Calculated properties

At the PET-OMATPES (a learned potential that was trained on r2SCAN), at its own relaxed structure and not DFT's level, AlBr3 [P21/c] shows a cell volume V (Z = 4) of 552.8 Å³.
At the PBE level, orthorhombic In<sub>2</sub>GaAlSb<sub>4</sub> [Pmm2] shows a cell volume (8 atoms) of 265.9 Å³.
At the r²SCAN level, orthorhombic ScMo<sub>5</sub> [Cmmm] shows a cell volume V of 194.4 Å³, a number of formula units Z of 2 and a volume per atom of 16.20 Å³.
At the PBEsol level, InAl2Sb3 [P3m1] shows a cell volume (12 atoms) of 368.6 Å³.
At the r2SCAN+rVV10 level, rhombohedral Sn<sub>2</sub>O<sub>3</sub> [R-3] shows a cell volume (hexagonal axes) of 503.7 Å³, a number of formula units Z of 6 and a volume per atom of 16.79 Å³.
At the HSE06 level, trigonal TlMgRhI<sub>6</sub> [P312] shows a unit cell volume of 354.3 Å³ and a number of atoms in the cell of 9.
At the PBEsol+D3(BJ) level, tetragonal AuCuIn<sub>2</sub>Se<sub>4</sub> [I-4] shows a volume of the conventional unit cell (Z = 2) of 396.8 Å³.
At the SevenNet-0 (machine-learned potential) level, tetragonal NaCuHgSnTe<sub>4</sub> [I-4] shows a volume of the conventional unit cell of 561.1 Å³, a number of formula units Z of 2 and a volume per atom of 35.07 Å³.
At the PBEsol level, rhombohedral HgIn<sub>4</sub>Sb<sub>4</sub>S [R3m] shows a cell volume V (hexagonal axes) of 989.1 Å³, a number of atoms in the cell of 30 and a volume per atom of 32.97 Å³.
At the PBE+D4 level, tetragonal Sb<sub>2</sub>OSe<sub>2</sub> [P4/nmm] shows a volume of the conventional unit cell of 221.3 Å³, a number of formula units Z of 2 and a volume per atom of 22.13 Å³.
According to r²SCAN, orthorhombic CsSb<sub>2</sub>Cl<sub>7</sub> [Pnma] has a unit cell volume of 1357 Å³, a number of formula units Z of 4 and a volume per atom of 33.93 Å³.
According to PBEsol, Co2BiSbO8 [Immm] has a cell volume V (Z = 2) of 257.2 Å³.
According to MACE-MPA-0 (machine-learned potential), Na2MnF6 [Fm-3m] has a cell volume V of 496.7 Å³ and a number of atoms in the cell of 36.
At the PBE level, InGa2Al2As5 [Cm] shows a volume of the conventional unit cell (20 atoms) of 496.0 Å³ and a volume per atom of 24.80 Å³.
At the r²SCAN level, tetragonal NbNi<sub>9</sub>Si<sub>2</sub> [P4/mmm] shows a unit-cell volume (Z = 1) of 131.5 Å³ and a volume per atom of 10.96 Å³.
At the PBEsol level, tetragonal ReCoNiAl [P4mm] shows a cell volume of 47.51 Å³, a number of atoms in the cell of 4 and a volume per atom of 11.88 Å³.
According to AM05, tetragonal NaGa<sub>4</sub> [I4/mmm] has a unit cell volume of 198.0 Å³, a number of atoms in the cell of 10 and a volume per atom of 19.80 Å³.
According to r2SCAN+D3(BJ), trigonal Ga<sub>5</sub>Al<sub>3</sub>TeSe<sub>7</sub> [P3m1] has a unit-cell volume of 406.3 Å³, a number of formula units Z of 1 and a volume per atom of 25.39 Å³.
At the HISS level, monoclinic Hf<sub>2</sub>PtGe [P2<sub>1</sub>/m] shows a volume of the conventional unit cell (8 atoms) of 150.9 Å³.
According to r²SCAN, monoclinic Sr<sub>8</sub>GaGe<sub>2</sub> [C2/m] has a volume of the conventional unit cell (22 atoms) of 825.7 Å³.
According to r2SCAN+rVV10, Ba2Ag2PdS4 [C2/m] has a cell volume V (18 atoms) of 512.8 Å³ and a volume per atom of 28.49 Å³.
According to optB88-vdW, orthorhombic RuSi [Pnma] has a volume of the unit cell of 111.0 Å³ and a number of formula units Z of 4.
According to MACE-MPA-0 (machine-learned potential), monoclinic Co<sub>2</sub>NiCu [Cm] has a unit cell volume (8 atoms) of 89.59 Å³ and a volume per atom of 11.20 Å³.
At the r2SCAN+SOC level, tetragonal W<sub>3</sub>RuIr<sub>2</sub> [P4/mmm] shows a unit cell volume of 89.04 Å³ and a number of atoms in the cell of 6.
At the r2SCAN+U level, Ac2NiTcO6 [P21/c] shows a conventional cell volume of 258.0 Å³ and a number of atoms in the cell of 20.
According to PBE0-1/3, monoclinic MgCd<sub>2</sub>ZnS<sub>4</sub> [Pm] has a unit cell volume (8 atoms) of 185.1 Å³.
According to rMS-RPBEl, tetragonal Zr<sub>4</sub>CuAg [P4/mmm] has a unit-cell volume of 121.8 Å³ and a number of atoms in the cell of 6.
According to PBE, monoclinic ZrTaNbN<sub>3</sub> [C2/c] has a unit cell volume (24 atoms) of 270.1 Å³.
At the PBE+U level, monoclinic YCr<sub>2</sub>SbO<sub>6</sub> [C2/c] shows a conventional cell volume of 508.0 Å³ and a number of formula units Z of 4.
At the r²SCAN level, orthorhombic La<sub>3</sub>Rh<sub>2</sub>Pd<sub>2</sub>Ge<sub>4</sub> [Immm] shows a conventional cell volume (Z = 2) of 461.3 Å³ and a volume per atom of 20.97 Å³.
At the r²SCAN level, orthorhombic La<sub>2</sub>Ga<sub>3</sub>Ge [Fmmm] shows a unit cell volume of 1128 Å³ and a number of formula units Z of 8.
According to r²SCAN, orthorhombic Ba<sub>2</sub>AlSi [Amm2] has a conventional cell volume (8 atoms) of 278.2 Å³.